First-principles data

Compound & Symmetry & Theory & Result \\
\hline
neodymium sesquitelluride & Pnma, No. 62 & BLYP & unit cell volume (20 atoms) 708.2 Å³ \\
La2SnSe (lanthanum tin selenide) & I41/amd, No. 141 & r2SCAN+rVV10 & unit cell volume (16 atoms) 510.7 Å³ \\
Ag2SeP & R-3m, No. 166 & PBEsol & unit cell volume (hexagonal axes) 219.3 Å³; number of atoms in the cell 12 \\
TiAl4 & I4/m & PBEsol & unit cell volume (Z = 2) 158.6 Å³; volume per atom 15.86 Å³ \\
BaSrZnTeO6 & F-43m & PBE & unit cell volume 562.2 Å³; number of formula units Z 4 \\
intermetallic RhPtZnCd & Pmmm, No. 47 & BLYP & unit cell volume (Z = 1) 67.46 Å³ \\
MgCdZn2Te4 & Amm2 & r2SCAN+D3(BJ) & unit cell volume 494.2 Å³; number of formula units Z 2 \\
intermetallic Ru2Pd3Pt3 & C222, No. 21 & HISS & unit cell volume (16 atoms) 230.2 Å³ \\
SnGe (tin germanide) & P3m1, No. 156 & PBEsol & unit cell volume 228.9 Å³; number of formula units Z 4 \\
intermetallic KMgBi & P4/nmm, No. 129 & r²SCAN & unit cell volume (6 atoms) 201.8 Å³ \\
AgAl7 & P-6m2 & PET-OMat-S (machine-learned potential) & unit cell volume (Z = 1) 132.8 Å³ \\
TaNbInC (tantalum niobium indium carbide) & P-3m1, No. 164 & PBEsol & unit cell volume 123.1 Å³; number of atoms in the cell 8; volume per atom 15.38 Å³ \\
Zr4N2TeSe & P-6m2, No. 187 & MACE-MPA-0 (machine-learned potential) & unit cell volume 136.8 Å³; number of formula units Z 1 \\
ordered Si0.5Sn0.5 & Amm2, No. 38 & r²SCAN & unit cell volume (16 atoms) 435.1 Å³; volume per atom 27.19 Å³ \\
Rh2Cl2IBr3 & P1, No. 1 & HSE06+D3 & unit cell volume 214.1 Å³; number of formula units Z 1 \\
Y4SiSeS2 & P2/m & PET-OMat-S (machine-learned potential) & unit cell volume (Z = 1) 183.4 Å³ \\
Ag3SnTe3 (silver tin telluride) & R-3, No. 148 & r²SCAN & unit cell volume (hexagonal axes, 42 atoms) 1164 Å³ \\
Hf3CO2 & I4/mmm & rSCAN & unit cell volume 142.6 Å³; number of atoms in the cell 12 \\
TiTa2NbN4 (titanium tantalum niobium nitride) & P2/m, No. 10 & PET-OMAD-S (machine-learned potential) & unit cell volume 81.93 Å³; number of atoms in the cell 8 \\
intermetallic NiAl2 & Fm-3m, No. 225 & PBEsol & unit cell volume 178.6 Å³; number of formula units Z 4; volume per atom 14.88 Å³ \\
intermetallic TaZr2W2Mo & Amm2, No. 38 & PET-OMAD-S (machine-learned potential) & unit cell volume 209.8 Å³; number of formula units Z 2 \\
monoclinic zirconium dioxide & - & rigid-ion Morse (force field) & unit cell volume 141.6 Å³; number of formula units Z 4; volume per atom 11.80 Å³ \\
intermetallic LuAu2 & I4/mmm, No. 139 & PBEsol & unit cell volume (Z = 2) 115.7 Å³; volume per atom 19.29 Å³ \\
CaPdPO6 & P312, No. 149 & TM & unit cell volume (Z = 1) 103.2 Å³ \\
Pd3Si (palladium silicide) & Pnma, No. 62 & r2SCAN+D3 & unit cell volume (16 atoms) 227.8 Å³ \\
ordered Mg0.25Cd0.75O & Cmmm, No. 65 & LDA & unit cell volume 189.3 Å³; number of atoms in the cell 16 \\
CoAgCu2 & R3m & EAM (force field) & unit cell volume (hexagonal axes) 159.4 Å³; number of formula units Z 3; volume per atom 13.29 Å³ \\
Ti4NbSiSb2 & I4/mcm, No. 140 & r²SCAN & unit cell volume 560.3 Å³; number of atoms in the cell 32 \\
SbB3S6 & Cc, No. 9 & r²SCAN & unit cell volume 1150 Å³; number of atoms in the cell 40 \\
SrCuInS3 (strontium copper indium sulfide) & Cmcm, No. 63 & r²SCAN & unit cell volume 500.5 Å³; number of atoms in the cell 24; volume per atom 20.85 Å³ \\
hcp niobium metal & P63/mmc, No. 194 & MACE-MPA-0 (machine-learned potential) & unit cell volume (2 atoms) 37.60 Å³; volume per atom 18.80 Å³ \\
K2RuF6 (potassium ruthenium fluoride) & P-3m1, No. 164 & PBEsol & unit cell volume 132.5 Å³; number of atoms in the cell 9 \\